| Compound | Symmetry | Case | Functional | Result |
|---|---|---|---|---|
| Ti4PAsBiSb | P2/m, no. 10 | under biaxial strain of +3% in the (001) plane | r2SCAN meta-GGA | minimum optical phonon frequency ω_min at the Γ point (imaginary modes negative) 60.01 cm^-1 |
| Rb3K3FeBr8 | C2/m, no. 12 | - | r²SCAN+U+rVV10 | electron DOS mass mde 6.8 m_0; CB effective density of states at 300 K 4.5e+20 cm⁻³; gap to the next-higher conduction band in the same spin channel 0.25 eV; energy of the opposite-spin conduction band minimum above the CBM 0.48 eV; effective mass (holes) 33 m_0; valence-band density-of-states effective mass 6.5 m_0 |
| Ca2Ni2Zn3 | C2/m, no. 12 | - | r2SCAN meta-GGA | resistivity–mean free path product along the worst axis 23.5 ×10⁻¹⁶ Ω m² |
| GdCdSn2 | P4/mmm, no. 123 | Mössbauer hyperfine parameters of 119Sn | r2SCAN meta-GGA | isomeric shift of Sn referred to CaSnO3 or SnO2 2.35 mm/s; Sn quadrupole splitting -1.64 mm/s; Sn-site Vzz 19.2 ×10²¹ V/m²; ηQ(Sn) 0.43 |
| Hf4Rh3Pt9 | Pm-3m, no. 221 | - | r2SCAN meta-GGA | formation enthalpy -1.08 eV atom⁻¹ |
| NiZnAl4 | P4/mmm, no. 123 | (001) facet, non-spin-polarized | r2SCAN meta-GGA | work function Φ 4.00 eV |
| GdLu7O12 | I2_12_12_1, no. 24 | - | r2SCAN meta-GGA | elastic tensor component C11 241 GPa; elastic tensor component C12 119 GPa; elastic tensor component C13 119 GPa; elastic tensor component C22 241 GPa; elastic tensor component C23 119 GPa; elastic tensor component C33 243 GPa |
| CaTa2O3(PO4)2 | C2/c | - | HSE06 hybrid DFT | ε∞ 3.33; refractive index n 1.82; birefringence magnitude 0.052; sub-bandgap reflectance 0.085; electronic dipole polarizability 22.0 Å³ per formula unit |
| Li2BaMg10 | Fmmm, no. 69 | - | r2SCAN meta-GGA | incompressibility 30 GPa |
| ZnGa3ON3 | P1, no. 1 | - | r2SCAN meta-GGA | Zn 3d contribution to N(EF) in states per eV per Zn atom 0.004; Ga 4s contribution to N(EF) in states per eV per Ga atom 0.00; Ga 4p contribution to N(EF) in states per eV per Ga atom 0.00; O 2p contribution to N(EF) in states per eV per O atom 0.00; N 2p contribution to N(EF) in states per eV per N atom 0.010 |
| C5H18CeClO10 | P-1, no. 2 | - | r²SCAN+rVV10 | Cl-site Vzz -3.60 ×10²¹ V/m²; ηQ(Cl) 0.61; Cl NQCC (absolute value) 7.12 MHz; highest Cl NQR frequency 3.78 MHz |
| Cs2GaSb2 | Pnma | - | r²SCAN+rVV10 | incompressibility 17 GPa |